Simulation summary

[r2SCAN] Y4P3Bi (Cmmm): unit cell volume = 398.7 Å³, number of formula units Z = 2
[PBE+D3(BJ)] CdHgSeTe (R3m, rhombohedral): unit cell volume (hexagonal axes) = 387.6 Å³, number of formula units Z = 3